Ta4B3P [R-3m] by hybrid DFT (HSE06) -> cell volume (hexagonal axes) 312.2 Å³, number of formula units Z 3
ordered LiAl0.75Ga0.25O2 [P1] by DFT (r2SCAN) -> cell volume (16 atoms) 163.5 Å³, volume per atom 10.22 Å³
PbSi8C [R3m] by r2SCAN+SOC -> cell volume (hexagonal axes, 30 atoms) 591.0 Å³
PdAlSn [F-43m] by HSE03 -> cell volume 234.1 Å³, number of atoms in the cell 12, volume per atom 19.51 Å³